formula, symmetry, theory, result
hexagonal HfC, P63/mmc, PET-OMat-S (machine-learned potential), cell volume 52.90 Å³; number of formula units Z 2; volume per atom 13.23 Å³
cubic W2MoCo, Fm-3m, SevenNet-0 (machine-learned potential), unit cell volume (Z = 4) 237.7 Å³
CsCl-type LuPd, Pm-3m, "PET-OMat (a learned potential that was trained on PBE), at its own relaxed structure and not DFT's", unit cell volume (Z = 1) 40.64 Å³
C7H7BrSe, Pna21, r2SCAN+rVV10, unit cell volume 745.6 Å³; number of atoms in the cell 64; volume per atom 11.65 Å³
ZnIn2Ga2O7, P63mc, GGA-PBEsol, unit cell volume 278.9 Å³; number of atoms in the cell 24
tetragonal B2NP, P-4m2, r²SCAN, cell volume (Z = 1) 34.83 Å³
tetragonal Sc2YAlN4, P4mm, PET-OMat-S (machine-learned potential), volume of the conventional unit cell (Z = 1) 95.23 Å³
Nb4C3O2, Cm, r²SCAN, unit-cell volume 214.7 Å³; number of formula units Z 2
orthorhombic MgCN2, Pnma, GGA-PBEsol, cell volume V (Z = 4) 167.7 Å³
rhombohedral GdPaO4, R-3m, r²SCAN, "volume of the unit cell (hexagonal axes, Z = 3) 238.9 Å³"
rhombohedral Ta2Ru2Ni3Si8, R3m, GGA-PBEsol, "volume of the conventional unit cell (hexagonal axes, 45 atoms) 656.7 Å³; volume per atom 14.59 Å³"
orthorhombic NiRhGe2, Pmc21, r²SCAN, unit cell volume 113.8 Å³; number of atoms in the cell 8
LaNdIn2O2, Imma, r²SCAN, unit cell volume 558.3 Å³; number of formula units Z 4
hexagonal LuYIr6B2C2, P-6m2, GGA-PBE, unit-cell volume (Z = 1) 159.2 Å³
TiMoHfC3, P3m1, optB88-vdW, volume of the unit cell 165.3 Å³; number of formula units Z 2
TlBiSe2, R-3m, r²SCAN, volume of the unit cell (hexagonal axes) 362.2 Å³; number of atoms in the cell 12
cubic Ir7Zn, Fm-3m, GFN1-xTB (tight binding), unit cell volume 477.6 Å³; number of atoms in the cell 32; volume per atom 14.93 Å³
PtAl6, C2/m, EAM (force field), cell volume 221.0 Å³; number of atoms in the cell 14
orthorhombic MgTiRuIr, Imm2, HSE06, volume of the conventional unit cell (8 atoms) 115.0 Å³
triclinic Nd2MoTe4O14, P-1, r2SCAN+rVV10, unit-cell volume (42 atoms) 656.9 Å³
cubic BaSrCeFeO6, F-43m, r2SCAN+U, unit cell volume 570.8 Å³; number of atoms in the cell 40; volume per atom 14.27 Å³
IrNi3CuAl5, P4mm, r2SCAN+rVV10, cell volume 122.5 Å³; number of formula units Z 1; volume per atom 12.25 Å³
trigonal TiW2, P-3m1, r²SCAN, unit cell volume 47.75 Å³; number of formula units Z 1
hexagonal Zr5Sn3, P63/mcm, HSE06, volume of the conventional unit cell (Z = 2) 360.3 Å³
hexagonal MgS, P63mc, LDA, unit cell volume 175.6 Å³; number of formula units Z 4; volume per atom 21.95 Å³
K2Bi3, Fmmm, r2SCAN+rVV10, unit cell volume 1560 Å³; number of atoms in the cell 40
rhombohedral RbKSn2O3, R-3m, GGA-PBEsol, "conventional cell volume (hexagonal axes, Z = 3) 462.2 Å³"
hexagonal PdCo2, P-6m2, GGA-PBE, cell volume 150.9 Å³; number of atoms in the cell 12; volume per atom 12.58 Å³
hexagonal YSi2, P6/mmm, PET-OMAD-S (machine-learned potential), cell volume V 55.80 Å³; number of formula units Z 1
rhombohedral Ba2AuCu, R3m, GGA-PBEsol, unit cell volume (hexagonal axes) 432.6 Å³; number of atoms in the cell 12; volume per atom 36.05 Å³
tetragonal Lu3O4Br, P4/mmm, MACE-MPA-0 (machine-learned potential), cell volume 128.1 Å³; number of formula units Z 1; volume per atom 16.01 Å³
rhombohedral MoS2, R-3m, rVV10, unit cell volume (hexagonal axes) 178.4 Å³; number of formula units Z 3